Computed values

MoReS$_{4}$ [Pm, #6], two-dimensional crystal, 2 ML by vdW-DF-cx → energy of cleavage 0.52 J m-2
WMoSe$_{4}$ [Pmmn, #59], two-dimensional crystal, 1-layer-thick film by PBE+D3(BJ) → energy of cleavage 0.56 J m-2
Sb$_{2}$Se$_{2}$Te [R3m, #160], two-dimensional crystal, 1-layer-thick film by LDA → energy of cleavage 0.37 J m-2
m-GaTe, two-dimensional crystal, 2 ML by PBE+D3(BJ) → energy of cleavage 0.33 J m-2
Mo$_{2}$SSe$_{3}$ [Pmn2$_{1}$, #31], two-dimensional crystal, 1-layer-thick film by PBE+D3(BJ) → energy of cleavage 0.55 J m-2
SnHgS$_{2}$ [R3m, #160], two-dimensional crystal, 3 ML by LDA → energy of cleavage 1.19 J m-2
Ti2Cl3Br3 [Cm], sheet, 2 layers by PBE+D3(BJ) → energy of cleavage 0.24 J m-2
β-GaSe [P63/mmc], sheet, 3 layers by PET-OMAD-S+D3(BJ) (machine-learned potential) → energy of cleavage 0.49 J m-2
HfTe$_{2}$ [P$\bar{3}$m1, #164], two-dimensional crystal, 2 ML by PBE+D3(BJ) → energy of cleavage 0.54 J m-2
Hf$_{2}$TiSnS$_{8}$ [Pm, #6], two-dimensional crystal, 2 ML by PBE+D3(BJ) → energy of cleavage 0.41 J m-2
Hf2ZrSe3Te3 [Cm], sheet, 1 layer by optB88-vdW → energy of cleavage 0.38 J m-2
BiSbSeTe$_{2}$ [R3m, #160], two-dimensional crystal, 2 ML by PBE+D3(BJ) → energy of cleavage 0.45 J m-2